{"compound": "WTe2 on HfS2", "method": "r²SCAN+rVV10 with HSE06 band edges", "remark": "unreliable, as it has next to no gap; this method failed a lab check: barrier for holes", "hole barrier from the lower sheet into the upper [eV]": -2.017}
{"compound": "InGa₃As₂Sb₂", "space_group": "Pm", "method": "PET-OMAD-S (machine-learned potential)", "shear modulus (Hill average) [GPa]": 27.19, "Young's modulus (Hill average) [GPa]": 69.63, "Poisson's ratio (Hill average)": 0.281, "Vickers hardness (empirical estimate) [GPa]": 4.105, "longitudinal speed of sound in a polycrystal [km/s]": 4.013, "transverse speed of sound in a polycrystal [km/s]": 2.216}
{"compound": "Y3RhIn2Al3", "space_group": "P-62m", "system": "(10-10) surface, 12.3 Å film", "method": "r²SCAN+SOC", "density of states within about 0.2 eV of the Fermi level [states/eV per atom]": 0.716}
{"compound": "Ni₂AgIn", "space_group": "P-6m2", "system": "Zn_In (9-fold site), 1 in 9", "method": "r²SCAN+SOC", "density of states within about 0.4 eV of the Fermi level [states/eV per atom]": 0.936}
{"compound": "B4N2PAs", "space_group": "P3m1", "system": "+2.25% shear strain between [11-20] and [0001]", "method": "GFN1-xTB (tight binding)", "remark": "without LO-TO splitting", "highest zone-center phonon frequency [cm-1]": 965}
{"compound": "TlPdRhF₆", "space_group": "P312", "method": "r2SCAN meta-GGA", "largest spin moment within a sphere [μB]": 1.41}
{"compound": "Ca₄O₃F₂", "space_group": "C2/m", "system": "p-type carriers", "method": "HSE06 with spin–orbit coupling", "highest power factor over relaxation time (300 K) [×10¹⁰ W/(m K² s)]": 13, "highest power factor over relaxation time (600 K) [×10¹⁰ W/(m K² s)]": 26, "highest power factor over relaxation time (900 K) [×10¹⁰ W/(m K² s)]": 31}
{"compound": "K₂MnV₄O₁₂", "space_group": "P2₁/c", "method": "r²SCAN+U", "electron density of states mass [m_e]": 2.7, "effective density of conduction states at 300 K [per cm³]": 1.1e+20, "distance to the next conduction band of its spin [eV]": 0.00, "distance to the conduction bottom of the other spin [eV]": 0.13, "hole mass [m_e]": 4.1, "hole density of states mass [m_e]": 3.1}
{"compound": "CuIrF6", "space_group": "P-1", "method": "r2SCAN meta-GGA", "elastic constant (C45) [GPa]": -11.3, "elastic constant (C46) [GPa]": -5.2, "elastic constant (C56) [GPa]": 16.5}
{"compound": "Sr4MgRh3O12", "space_group": "Im-3m", "method": "r2SCAN meta-GGA", "permittivity at 633 nm (ε1)": 1.0, "permittivity at 633 nm (ε2)": 6.2}
{"compound": "LaBiO4", "space_group": "P21/c", "system": "neutral La vacancy, La-rich", "method": "r2SCAN meta-GGA", "unrelaxed formation energy [eV]": 16.39, "change of net moment [μB]": 1}
{"compound": "Ag₄GaSn", "space_group": "Imma", "method": "r2SCAN meta-GGA", "states at the Fermi level [per eV per atom]": 0.29}
{"compound": "a-Ge₁₆Te₈₄", "method": "r²SCAN with HSE06's shift", "remark": "a learned potential made the glass; this method failed a lab check: Tauc gap, between like materials", "calculated Tauc gap [eV]": 0.576}
{"compound": "ScMg₂In₄", "space_group": "Cmmm", "method": "r2SCAN meta-GGA", "states at the Fermi level per eV per atom of its element (Sc 3d)": 0.80, "states at the Fermi level per eV per atom of its element (In 5s)": 0.057, "states at the Fermi level per eV per atom of its element (In 5p)": 0.34}
{"compound": "single-layer HfS₂ supported on ZrC(100)", "method": "r²SCAN+rVV10 with HSE06 band edges", "remark": "this method failed a lab check: a barrier's change between two contacts, against spectra", "electron barrier [eV]": 0.235, "hole barrier [eV]": 1.818}
{"compound": "Zr₆C₂O", "space_group": "Pnnm", "method": "r2SCAN meta-GGA", "bulk modulus [GPa]": 152}
{"compound": "Mn₃OF₈", "space_group": "P-1", "method": "r²SCAN+U", "effective density of valence states at 300 K [per cm³]": 2.5e+20, "distance to the next valence band of its spin [eV]": 0.25, "distance to the valence top of the other spin [eV]": 1.29}
{"compound": "Mg₂Mn₃TiS₈", "space_group": "C2/m", "method": "r2SCAN meta-GGA", "elastic constant (C46) [GPa]": 15.5}
{"compound": "Na₃Bi₂UTe₆", "space_group": "C2/m", "method": "r²SCAN+rVV10", "energy above hull [meV/atom]": 8, "cohesive energy [eV/atom]": 3.27, "density [g/cm³]": 6.33, "formation energy with spin-orbit coupling [eV/atom]": -0.757}
{"compound": "Sr₆Sn₂ON", "space_group": "Fm-3m", "method": "r²SCAN+rVV10", "field gradient Vzz (N) [×10²¹ V/m²]": 0.00}
{"compound": "Ba₃La₃Cu₆O₁₄", "space_group": "Fmm2", "method": "HSE06 hybrid DFT", "sizes of the largest moments within atomic spheres (Cu) [μB]": 0.68}
{"compound": "Cu₂ZnSnSeS₃", "space_group": "P1", "method": "r2SCAN meta-GGA", "field gradient Vzz (Se) [×10²¹ V/m²]": 26.5, "field gradient's asymmetry (Se)": 0.31}
{"compound": "Ba₃Al₄", "space_group": "Immm", "method": "r2SCAN meta-GGA", "states at the Fermi level per eV per atom of its element (Ba 5d)": 0.66, "states at the Fermi level per eV per atom of its element (Al 3p)": 0.70}
{"compound": "Ag3AuSn2S4Te2", "space_group": "P1", "method": "PET-OMAD-S+D3(BJ) (machine-learned potential)", "remark": "doubtful: the cell and its end members may not have kept one structure", "energy of mixing from Ag2SnS2Te and Au2SnS2Te in the Cmc21 structure [meV/atom]": 3.247}
{"compound": "YCl3", "space_group": "C2/m", "method": "r²SCAN+rVV10", "mean phonon frequency (Y) [cm-1]": 151, "mean phonon frequency (Cl) [cm-1]": 165}
{"compound": "NiSeS", "space_group": "P2₁3", "system": "Co_Ni, 1 in 8", "method": "r2SCAN meta-GGA", "lattice constant a [Å]": 5.748, "mean distance from the doped site to its 6 nearest neighbours [Å]": 2.360, "change in volume per atom [%]": -0.825}
{"compound": "NbNiP₂", "space_group": "P6₃/mmc", "method": "r2SCAN meta-GGA", "interband ε2 (0.5 eV)": 18, "interband ε2 (0.75 eV)": 24, "interband ε2 (1 eV)": 18, "interband ε2 (1.25 eV)": 18, "interband ε2 (1.5 eV)": 19, "interband ε2 (2 eV)": 18}
{"compound": "SrPtGe₃", "space_group": "I4mm", "method": "r2SCAN meta-GGA", "remark": "without LO-TO splitting", "highest zone-center phonon frequency [cm-1]": 223}
{"compound": "SrLaGa₈", "space_group": "C2/m", "system": "+1% biaxial strain in the (001) plane", "method": "r2SCAN meta-GGA", "density of states within about 0.2 eV of the Fermi level [states/eV per atom]": 0.276}
{"compound": "Na₂ZnSiO₄ (sodium zinc orthosilicate)", "space_group": "Pna2₁", "method": "r²SCAN shifted to the HSE06 gap", "refractive index at long wavelengths": 1.59, "electronic permittivity": 2.52, "refractive index at 589 nm": 1.60, "birefringence at long wavelengths": 0.006, "birefringence at 589 nm": 0.006, "Abbe number": 54}
{"compound": "FeP₃O₉ (iron(III) metaphosphate)", "space_group": "Cc", "system": "(010) face, FeO-terminated, with O beneath", "method": "r²SCAN+U", "surface energy [J/m2]": 1.3}
{"compound": "olivine-type NaYbGeO₄", "method": "r2SCAN meta-GGA", "electron density of states mass [m_e]": 17, "effective density of conduction states at 300 K [per cm³]": 1.7e+21, "distance to the next conduction band of its spin [eV]": 0.00, "distance to the conduction bottom of the other spin [eV]": 2.93, "hole mass [m_e]": 4.4, "hole density of states mass [m_e]": 3.3}